Simulation summary

Within PBE, NbMo2 in P-3m1 is found to have a unit cell volume of 49.76 Å³ and a number of atoms in the cell of 3.
AgCu2Al2 in R3m was studied in PBEsol, where its unit cell volume (hexagonal axes, 15 atoms) equals 211.0 Å³.
Within HSE06+D3, As2SSe2 in R-3m is found to have a unit cell volume (hexagonal axes, Z = 3) of 328.0 Å³.
delafossite copper(I) aluminate in R-3m was studied in PET-OMat-S+D3(BJ) (machine-learned potential), where its unit cell volume (hexagonal axes, Z = 3) equals 119.3 Å³.
ordered Cd0.25Mg0.75O in Pm was studied in MACE-MPA-0 (machine-learned potential), where its unit cell volume (8 atoms) equals 106.0 Å³.
ordered In0.5Al0.5P0.25As0.75 in Cm was studied in PET-OMat-S+D3(BJ) (machine-learned potential), where its unit cell volume equals 395.0 Å³, its number of atoms in the cell equals 16 and its volume per atom equals 24.69 Å³.
Within r2SCAN+U, NiPdF6 in R-3 is found to have a unit cell volume (hexagonal axes) of 281.3 Å³ and a number of formula units Z of 3.
LiAl(SO4)2 (lithium aluminum sulfate) in P3 was studied in r2SCAN, where its unit cell volume equals 193.2 Å³, its number of atoms in the cell equals 12 and its volume per atom equals 16.10 Å³.
Ti2Co2NiCuIn2 in P-4m2 was studied in r2SCAN, where its unit cell volume equals 114.2 Å³ and its number of formula units Z equals 1.
WMoS4 in Pm was studied in optB88-vdW, where its unit cell volume equals 110.6 Å³ and its number of formula units Z equals 1.
Within r2SCAN+U, Fe3Ti2O8 in Cmc21 is found to have a unit cell volume (52 atoms) of 573.0 Å³ and a volume per atom of 11.02 Å³.
ordered Cd0.8Mg0.2S0.8Se0.2 in R3m was studied in PBEsol, where its unit cell volume (hexagonal axes) equals 747.6 Å³ and its number of atoms in the cell equals 30.
Within r2SCAN+rVV10, ZnIn4P4S in R3m is found to have a unit cell volume (hexagonal axes, Z = 3) of 732.6 Å³.
Within PET-OMat-S (machine-learned potential), YPdP in P63/mmc is found to have a unit cell volume (6 atoms) of 113.9 Å³ and a volume per atom of 18.98 Å³.
Within r2SCAN, Ti4GaC3 MAX phase is found to have a unit cell volume (Z = 2) of 190.4 Å³.
Within r2SCAN, V12Al3Sn in Fm-3 is found to have a unit cell volume of 899.8 Å³ and a number of atoms in the cell of 64.
Within r2SCAN, Ni9Bi in P4/mmm is found to have a unit cell volume of 265.2 Å³ and a number of atoms in the cell of 20.
Tm(SeO3)Cl in Pnma was studied in r2SCAN+rVV10, where its unit cell volume (Z = 4) equals 418.3 Å³.
Sr2SiO4 (strontium orthosilicate) in I4/mmm was studied in SevenNet-l3i5 (machine-learned potential), where its unit cell volume equals 173.1 Å³ and its number of atoms in the cell equals 14.
Y4Se3SCl4 in Fmm2 was studied in r2SCAN+D3(BJ), where its unit cell volume equals 1347 Å³ and its number of atoms in the cell equals 48.
Within PBEsol, rock-salt magnesium selenide in Fm-3m is found to have a unit cell volume of 161.8 Å³ and a number of formula units Z of 4.
Within PBEsol+D3(BJ), Sr6SnPbNF in F-43m is found to have a unit cell volume of 1061 Å³, a number of atoms in the cell of 40 and a volume per atom of 26.53 Å³.
LiRhZr2S6 in R-3 was studied in r2SCAN, where its unit cell volume (hexagonal axes, 30 atoms) equals 621.3 Å³.
Ba2PbBiO6 in Fm-3m was studied in r2SCAN, where its unit cell volume (Z = 4) equals 650.0 Å³.
Li2CaGe in Fm-3m was studied in PET-OMAD-S (machine-learned potential), where its unit cell volume equals 280.6 Å³ and its number of atoms in the cell equals 16.
SrGeF6 (strontium hexafluorogermanate) in Fm-3m was studied in PBEsol, where its unit cell volume (32 atoms) equals 594.2 Å³ and its volume per atom equals 18.57 Å³.
CdHgZnSe3 in P3m1 was studied in MACE-MPA-0 (machine-learned potential), where its unit cell volume equals 169.2 Å³ and its number of formula units Z equals 1.
Within r2SCAN, AlTaN2 in P63/mmc is found to have a unit cell volume of 75.20 Å³, a number of formula units Z of 2 and a volume per atom of 9.400 Å³.
antifluorite diiridium phosphide was studied in PBE, where its unit cell volume (12 atoms) equals 174.7 Å³.
AlIn3 in I4/mmm was studied in PET-OMAD-S (machine-learned potential) (remark: doubtful: it relaxed to a cell whose proportions differ from the given one's by over 8%), where its unit cell volume equals 188.3 Å³ and its number of formula units Z equals 2.
Co2Fe in C2/c was studied in EAM (force field), where its unit cell volume (12 atoms) equals 134.7 Å³.
Zr6Os7Ga16 in Fm-3m was studied in r2SCAN, where its unit cell volume equals 1886 Å³ and its number of formula units Z equals 4.